formula & space group & method & result \\
\hline
HfO$_{6}$S & Pnma & r²SCAN & abs(C$_{Q}$) for S 0.744 MHz; highest nuclear quadrupole resonance frequency of sulfur 0.409 MHz \\
MnLaSi$_{2}$ & P2$_{1}$/m & r²SCAN & abs(C$_{Q}$) for Mn 32.0 MHz; highest nuclear quadrupole resonance frequency of manganese 9.36 MHz \\
Sn$_{2}$Ni$_{4}$MnCr & R$\bar{3}$m & r²SCAN & abs(C$_{Q}$) for Mn 1.13 MHz; highest nuclear quadrupole resonance frequency of manganese 0.338 MHz; principal EFG component V$_{zz}$ at the Sn site 0.15 ×10²¹ V/m²; asymmetry parameter η of the Sn EFG tensor 0.00 \\
Li3PtIn3O8 & R-3m & r²SCAN & abs(C$_{Q}$) for In 156 MHz; highest nuclear quadrupole resonance frequency of indium 25.9 MHz \\
Ga$_{2}$Pd$_{3}$La & P6/mmm & r²SCAN & abs(C$_{Q}$) for Pd 62.0 MHz; highest nuclear quadrupole resonance frequency of palladium 17.3 MHz; principal EFG component V$_{zz}$ at the Ga site -8.00 ×10²¹ V/m²; asymmetry parameter η of the Ga EFG tensor 0.00; abs(C$_{Q}$) for Ga 33.1 MHz; highest nuclear quadrupole resonance frequency of gallium 16.5 MHz \\
Pt$_{2}$NiMg & I4/mmm & r²SCAN & abs(C$_{Q}$) for Ni 31.3 MHz; highest nuclear quadrupole resonance frequency of nickel 15.7 MHz \\
Na2Sb2(C2O4)F6 & C2/c & r²SCAN & abs(C$_{Q}$) for Sb 406 MHz; highest nuclear quadrupole resonance frequency of antimony 121 MHz; principal EFG component V$_{zz}$ at the C site 3.70 ×10²¹ V/m²; asymmetry parameter η of the C EFG tensor 0.30 \\
apatite-type Sr$_{5}$As$_{3}$O$_{12}$Cl & - & r²SCAN & abs(C$_{Q}$) for Cl 5.11 MHz; highest nuclear quadrupole resonance frequency of chlorine 2.56 MHz \\